Computed values

AgNpScSe4 (Imma) was studied in r²SCAN+rVV10, where its energy above the hull (EAH) equals 32 meV atom⁻¹, its crystal binding energy relative to isolated atoms equals 4.71 eV atom⁻¹, its calculated density equals 6.32 g/cc and its energy of formation including the spin-orbit interaction equals -1.400 eV atom⁻¹.
full-Heusler NbNi2Sn was studied in LDA, where its incompressibility equals 206 GPa.
the GeNi2Zn2(10-10) surface (P-3m1) (t_film = 13.6 Å) was studied in LDA, where its E_vac − EF equals 4.57 eV.
ErPm2Rb3S6 (C2/m) was studied in r²SCAN+rVV10, where its hole effective mass along the b axis equals 0.65 m_e, its hole effective mass along the a axis equals 0.65 m_e and its hole effective mass perpendicular to the ab plane equals 4.1 m_e.
K3Fe(CN)6 (P21/c) was studied in r²SCAN, where its maximum local spin magnetic moment μ_spin within a sphere equals 0.88 μB and its min E(other magnetic orders) − min E(altermagnetic orders) equals 0.0 meV per magnetic atom.
CaIn4La (Imm2) was studied in PBEsol+SOC, where its density of states N(E) averaged over approximately EF ± 0.2 eV equals 0.566 states/eV per atom.
Within r²SCAN, O7Rb2Se2 (C2/c) is found to have an electronic contribution to the dielectric constant of 2.46, an ionic dielectric constant of 3.33, a refractive index of 1.57, an optical anisotropy Δn of 0.060, a sub-bandgap reflectance of 0.049 and an electronic polarisability of 15.7 Å³ per formula unit.
Within r²SCAN, AgAu2Ga2Sc (P-3m1) is found to have a shear modulus μ of 31.7 GPa, an elastic modulus of 86.4 GPa, a Poisson ratio of 0.36, a calculated density of 10.7 g/cc, an inverse volume compressibility of 98.2 GPa and a universal anisotropic index of 0.80.
YbAl3(BO3)4 (R32) (at 600 K) was studied in r²SCAN, where its 100 × F_cubic/F_harmonic at classical thermal displacements equals 17, its percentage contribution of four-phonon processes to the scattering of heat-carrying phonons equals 11 and its Wigner coherence term as a percentage of total κL equals 31.
Within GAM, HfSn3S8 (R-3m) (on the lattice of TiSn3S8) is found to have a calculated band gap of 1.05 eV.
Within r²SCAN, Mn3Nb2Si (P6_3/mmc) is found to have a bare intraband plasma frequency ħω_p of 2.57 eV, an unscreened plasma energy (minimum over polarisation directions) of 2.44 eV, a lowest plasmon energy of 21.11 eV, a plasmonic quality factor −ε1/ε2 at 633 nm of 0.07, a solar absorptance αs (opaque) of 38 % and a luminous transmittance T_lum for a 10 nm thin film of 17 %.
Within r²SCAN, Se4V5 (C2/m) is found to have an elastic modulus c11 of 123 GPa, an elastic modulus c12 of 38.0 GPa, an elastic modulus c13 of 7.0 GPa, an elastic modulus c22 of 142 GPa, an elastic modulus c23 of 27.7 GPa and an elastic modulus c33 of 147 GPa.
Within r²SCAN, Cu3Mg2AsO6 (C2/m) is found to have a formation energy of -1.65 eV atom⁻¹.
AsBa2LaO6 (Fm-3m) was studied in r²SCAN, where its density of states effective mass for electrons equals 1.2 m_e, its NC (300 K) equals 3.4e+19 cm^-3, its energy of the next conduction band above the lowest one equals 0.99 eV, its valence-band hole effective mass equals 2.6 m_e, its valence-band density-of-states effective mass equals 8.4 m_e and its VB effective density of states at 300 K equals 6.1e+20 cm^-3.
Within r²SCAN+rVV10, MgBr2·4H2O (P2_1/c) is found to have an electron band mass of 0.39 m_e.
AgAu (Pmma) was studied in r²SCAN, where its R(450 nm) equals 46 %, its R(550 nm) equals 83 %, its R(633 nm) equals 90 % and its R(650 nm) equals 90 %.